Simulation summary

When chalcopyrite-type NaPN2 (at T = 300 K) is calculated with DFT (r2SCAN), the phonon thermal conductivity (κ_ph) is 18 W/m-K, the isotopically pure κ_ph is 18 W/m-K, the lattice thermal conductivity including grain-boundary scattering (100 nm grains) is 10 W/m-K, the lattice thermal diffusivity α_L is 7.2 mm²/s, the constant-volume volumetric heat capacity ρc_v is 2.45 MJ/(m³ K) and the heat-capacity-weighted anharmonic phonon linewidth as a percentage of frequency is 1.3.
When Ir2Al9 (No. 14) is calculated with DFT (r2SCAN), the plasma energy is 3.05 eV, the Fermi-surface rms average of v_F is 5.25 ×10⁵ m/s, the ρλ is 30.3 ×10⁻¹⁶ Ω m², the smallest intraband plasma frequency is 2.42 eV, the maximum Drude plasma frequency is 3.69 eV and the ρλ product along the best axis is 22.6 ×10⁻¹⁶ Ω m².
When NaAg2AlF6 (No. 225) is calculated with PET-MAD-S 1.6 (machine-learned potential), the enthalpy of formation is -2.65 eV per atom.
When NaLaCoWO6 (P21) (at 300 K) is calculated with r²SCAN+U, the phonon thermal conductivity (κ_ph) is 2.9 W/m-K, the isotopically pure κ_ph is 2.9 W/m-K, the lattice thermal conductivity including grain-boundary scattering (100 nm grains) is 2.2 W/m-K, the lattice thermal diffusivity α_L is 1.1 mm²/s, the constant-volume volumetric heat capacity ρc_v is 2.73 MJ/(m³ K) and the heat-capacity-weighted anharmonic phonon linewidth as a percentage of frequency is 3.1.
When CoSi(BO3)2 (No. 148) is calculated with r²SCAN+U, the C15 is 2.8 GPa.
We ran DFT (r2SCAN) on Li3TeS3Br (No. 160) and found that its density of states effective mass for electrons is 0.76 m_0, its effective density of states at the conduction band edge at 300 K is 1.7e+19 cm^-3, its CB1–CB2 separation is 0.57 eV, its hole effective mass m_p* is 1.2 m_0, its valence-band density-of-states effective mass is 3.6 m_0 and its VB effective density of states at 300 K is 1.7e+20 cm^-3.
When SrIr4In8 (No. 139) is calculated with DFT (r2SCAN), the unscreened free-carrier plasma energy ħω_p is 4.18 eV, the lowest unscreened intraband plasma energy over electric-field directions is 3.36 eV, the first (lowest) plasmon energy is 12.94 eV, the plasmonic quality factor −ε_1/ε_2 at 633 nm is 0.23, the α_s (opaque sample) is 41 % and the luminous transmittance T_lum for a 10 nm thin film is 43 %.
When Fe3Co2 (No. 139) is calculated with DFT (r2SCAN), the enthalpy of formation is -0.19 eV per atom.
When TiAs(001) surface (No. 198) (12.5 Å slab) is calculated with r²SCAN+SOC, the near-Fermi-level density of states (DOS, window half-width ≈ 0.4 eV) is 0.554 states/eV per atom.
We ran DFT (r2SCAN) on Ca3Au2Si3 (No. 63) and found that its reflectivity at 450 nm is 46 %, its reflectivity at 550 nm is 49 %, its reflectivity at 633 nm is 45 % and its reflectivity at 650 nm is 45 %.
When amorphous Ti85Nb9Pb6 oxide is calculated with r²SCAN+rVV10 (remark: a learned potential made the glass), the minimum thermal conductivity at 300 K (Cahill-Pohl model) is 1.1 W/m-K, the high-temperature k_min from the Cahill model is 1.3 W/m-K, the longitudinal sound velocity is 5.84 km s⁻¹ and the shear wave velocity is 3.08 km s⁻¹.
We ran r²SCAN+rVV10 on ScIn3Ti2Se10 (No. 12) and found that its magnetization M is 0.00 μB/atom.
We ran DFT (r2SCAN) on Cu7Ag (No. 12) and found that its average Bader volume per Cu atom is 11.8 Å3 and its average Bader volume per Ag atom is 15.3 Å3.
We ran PBEsol on HSE06 bands + spin-orbit coupling on MgInAlO4 (R3m) and found that its spherically averaged electron mobility μ_n (300 K) is 216.9 cm²/(V s), its ab-plane electron mobility μ_e at T = 300 K is 244.7 cm²/(V s) and its μ_n (∥ c, T = 300 K) is 161.4 cm²/(V s).
We ran r²SCAN+rVV10 on BaCdPF (No. 129) and found that its cell volume per atom is 22.1 A^3/atom.
We ran hybrid DFT (HSE06) on the point defect Ti_Ge in hexagonal GeO2 (remark: shallow levels aren't counted) and found that its highest stable q is 1 e and its min. stable charge state is 0 e.
When LiSiSe2 (No. 2) is calculated with DFT (r2SCAN), the cell volume per atom is 25.0 A^3/atom.
When SrPdAl9 (No. 194) is calculated with DFT (r2SCAN), the ε_2 at 3 eV excluding the intraband (Drude) term is 18 and the ε_2 at 5 eV excluding the intraband (Drude) term is 3.4.
When Na4ZnCr3O8 (No. 166) is calculated with r²SCAN+U, the ε_2 at 0.5 eV excluding the intraband (Drude) term is 1.7, the ε_2 at 0.75 eV excluding the intraband (Drude) term is 1.4, the ε_2 at 1 eV excluding the intraband (Drude) term is 0.85, the ε_2 at 1.25 eV excluding the intraband (Drude) term is 0.33, the ε_2 at 1.5 eV excluding the intraband (Drude) term is 0.52 and the ε_2 at 2 eV excluding the intraband (Drude) term is 0.32.
When CrMo3C2 (No. 42) is calculated with DFT (r2SCAN), the enthalpy of formation is 0.25 eV per atom.
When cubic perovskite BaZrO3 is calculated with DFT (r2SCAN), the energy above hull (E_hull) is 0.0 meV per atom, the cohesive energy is 6.85 eV per atom and the ρ_calc is 6.18 g/cm^3. Measurements on it find a density of 6.23 g/cm³ (cubic perovskite, theoretical density).
When antifluorite Mg2Si is calculated with PBEsol, with HSE06's band energies, the relative contribution of acoustic phonons to the resistivity for conduction electrons, to the nearest 5 per cent is 5 %, the electron transport relaxation time τ_e is 96 fs, the μ_e (best axis, full e–ph matrix elements) is 610 cm²/(V s), the absolute value of the Seebeck coefficient S at n = 10¹⁸ cm⁻³ (n-type, same model) is 370 μV/K, the electron density-of-states effective mass (HSE06) is 0.59 m_0 and the n-type weighted mobility μ_n(m_d*/m_0)^(3/2) is 270 cm²/(V s).
When the 99Ru Mössbauer effect in CoRuSe2 (No. 115) is calculated with r²SCAN+rVV10, the Ru isomer shift relative to Ru metal is -0.43 mm/s, the signed quadrupole coupling constant (QCC) of Ru is 0.06 mm/s, the electric field gradient V_zz at Ru is 0.77 ×10²¹ V/m² and the η_Q(Ru) is 0.00.
When Mg8VO9 (No. 164) is calculated with r²SCAN+U, the cell volume per atom is 9.4 A^3/atom.
When LiLaNpO5 (No. 15) is calculated with DFT (r2SCAN), the electron effective mass is 5.30 m_0.
When CN2OSe2 (No. 19) (at 1 gigapascals) is calculated with r²SCAN+D3(BJ), the maximum distance from C to its first-shell neighbors is 1.165 Å and the relative change in volume ΔV/V_0 is -5.742 %.
We ran DFT-PBEsol on InBiS2 (No. 166) and found that its near-Fermi-level density of states (DOS, window half-width ≈ 0.2 eV) is 0.138 states/eV per atom.
When tetragonal PdF2 is calculated with DFT (r2SCAN), the bulk modulus is 100 GPa.
When Sc3Cu2Ga9 (Immm) is calculated with DFT (r2SCAN), the enthalpy of formation is -0.44 eV per atom.
We ran DFT-PBEsol on Ti4AuC2Sb(11-20) surface (No. 187) (4.7 Å slab) and found that its near-Fermi-level density of states (DOS, window half-width ≈ 0.2 eV) is 0.672 states/eV per atom.
When Zr3ReAl3Si2 (No. 189) is calculated with r²SCAN+rVV10, the cell volume per atom is 17.2 A^3/atom.
When Ga4Sn2TeS (I-4) is calculated with PET-MAD-S 1.6 (machine-learned potential) (remark: without LO-TO splitting), the highest phonon wavenumber at q = 0 (without LO–TO splitting) is 239 cm⁻¹.